Calculated properties

compound	space group	functional	result
ZrAgGe	I4/mmm	OFR2	unit cell volume (Z = 4) 216.9 Å³; volume per atom 18.08 Å³
HfNbVTiO8	Pmmm, No. 47	MACE-MPA-0 (machine-learned potential)	unit cell volume (Z = 1) 140.3 Å³
Ag2VI3O11	Pbca, No. 61	r2SCAN meta-GGA	unit cell volume (Z = 8) 1953 Å³
BiMnSnO6	P4_2nm, No. 102	r2SCAN meta-GGA	unit cell volume (18 atoms) 215.6 Å³; volume per atom 11.98 Å³
PdZnAl6	Pmmm, No. 47	GGA-PBE	unit cell volume 126.5 Å³; number of formula units Z 1; volume per atom 15.81 Å³
TlSr2MoReTcO12	P2/c, No. 13	r2SCAN meta-GGA	unit cell volume 1128 Å³; number of formula units Z 4
Y6O	Pnma	r2SCAN meta-GGA	unit cell volume (Z = 4) 781.2 Å³
δ-WN	P-6m2, No. 187	rSCAN	unit cell volume 20.44 Å³; number of atoms in the cell 2; volume per atom 10.22 Å³
Ti4CoNi3Ge4	I-42m	GGA-PBEsol	unit cell volume (Z = 2) 326.9 Å³
Cd3SSe2	Cmc2_1, No. 36	r2SCAN meta-GGA	unit cell volume 663.6 Å³; number of atoms in the cell 24
Li2SrSiO4	Ama2	r2SCAN meta-GGA	unit cell volume (Z = 4) 363.8 Å³; volume per atom 11.37 Å³
Ba2NdNbO6	C2/m	r2SCAN meta-GGA	unit cell volume 317.6 Å³; number of atoms in the cell 20; volume per atom 15.88 Å³
HfZrTi2Ge2Si6	C2, No. 5	GGA-PBEsol	unit cell volume (24 atoms) 369.3 Å³
Cd3ZnSe3Te	Pm, No. 6	r2SCAN meta-GGA	unit cell volume (8 atoms) 230.0 Å³; volume per atom 28.75 Å³
β-K3AlF6	I4/m	rev-vdW-DF2	unit cell volume (Z = 10) 1529 Å³; volume per atom 15.29 Å³
Zn3SiGe2P6	C2, No. 5	GGA-PBEsol	unit cell volume 463.9 Å³; number of formula units Z 2
CaLa4Te5	I4/mmm	r2SCAN meta-GGA	unit cell volume (Z = 2) 678.2 Å³
Rb4Hf2B7N7F12	P3	r2SCAN meta-GGA	unit cell volume 491.5 Å³; number of atoms in the cell 32
YHfZr	P3m1, No. 156	BEEF-vdW	unit cell volume 76.13 Å³; number of formula units Z 1
Cd2ZnNAs	P21/m	r2SCAN meta-GGA	unit cell volume (10 atoms) 180.0 Å³
Na2Nb4Mo2O17	P321, No. 150	HSE06 hybrid DFT	unit cell volume 362.8 Å³; number of atoms in the cell 25
GeO2	I-42d, No. 122	GGA-PBEsol	unit cell volume (12 atoms) 193.2 Å³
Hf3Cr2N5	R-3m, No. 166	GGA-PBEsol	unit cell volume (hexagonal axes) 303.8 Å³; number of formula units Z 3
Ti3InC	Cmcm, No. 63	r2SCAN meta-GGA	unit cell volume 309.0 Å³; number of formula units Z 4
Ta3C2N	P6_3mc, No. 186	r2SCAN meta-GGA	unit cell volume (12 atoms) 132.8 Å³
YMoB4	P6/mmm	DFT-LDA	unit cell volume (6 atoms) 57.89 Å³
GeSi3	Cmme, No. 67	GGA-PBEsol	unit cell volume 349.5 Å³; number of formula units Z 4
calcite LuBO3	R-3c	TM	unit cell volume (hexagonal axes) 341.2 Å³; number of formula units Z 6; volume per atom 11.37 Å³
Zn2Ti3O8	P3m1	HSE06 hybrid DFT	unit cell volume 164.8 Å³; number of atoms in the cell 13
NaAuThSe3	Cmcm, No. 63	r2SCAN+rVV10	unit cell volume 615.8 Å³; number of formula units Z 4; volume per atom 25.66 Å³
Ti2Ru3Al	P4/mmm, No. 123	AM05	unit cell volume (6 atoms) 82.52 Å³
Ag3Cu3P2S8	P1, No. 1	HSE06 hybrid DFT	unit cell volume 312.8 Å³; number of formula units Z 1; volume per atom 19.55 Å³